Computed values

LDA run on hcp Ag in P63/mmc finished: volume of the conventional unit cell = 32.18 Å³, number of atoms in the cell = 2
PBEsol run on Co3GeSnS2 in R-3m, no. 166 finished: unit cell volume (hexagonal axes) = 294.0 Å³, number of atoms in the cell = 21
PET-OMAD-S (machine-learned potential) run on Sc2InAl2N5 in C2/m finished: cell volume V (20 atoms) = 206.7 Å³
r2SCAN+D4 run on AgSiTe3 in P-31m, no. 162 finished: unit-cell volume (10 atoms) = 274.2 Å³
r2SCAN run on GdPt3 in Pm-3m, no. 221 finished: unit cell volume = 69.88 Å³, number of formula units Z = 1
PBE run on lead(II) titanate in Amm2, no. 38 finished: cell volume = 130.7 Å³, number of formula units Z = 2
PBEsol run on CePtZn in Pnma, no. 62 finished: unit cell volume (12 atoms) = 232.4 Å³
r2SCAN run on CaRhSi in Pnma, no. 62 finished: conventional cell volume (Z = 4) = 215.3 Å³, volume per atom = 17.94 Å³
r2SCAN run on ordered Ba0.5Ca0.5SnGe in P-3m1, no. 164 finished: cell volume (6 atoms) = 175.3 Å³, volume per atom = 29.21 Å³
PBEsol run on Sc2InAl in P4/mmm, no. 123 finished: cell volume = 80.97 Å³, number of formula units Z = 1
HSE06+D3 run on ordered P2Se0.5S2.5 in P1, no. 1 finished: volume of the unit cell (20 atoms) = 490.2 Å³
r2SCAN+rVV10 run on Ag2Cd3SiSe6 in Cc finished: unit cell volume (48 atoms) = 1197 Å³, volume per atom = 24.93 Å³
r2SCAN run on HfNb2VN4 in P3m1 finished: volume of the conventional unit cell = 83.00 Å³, number of formula units Z = 1
r2SCAN run on Mn2TaSe6 in P-31m, no. 162 finished: conventional cell volume (9 atoms) = 208.0 Å³
r2SCAN run on VCuGa2 in P4/mmm finished: unit-cell volume = 53.92 Å³, number of atoms in the cell = 4
r2SCAN run on TaRuNiAl in P4mm, no. 99 finished: volume of the unit cell = 55.75 Å³, number of formula units Z = 1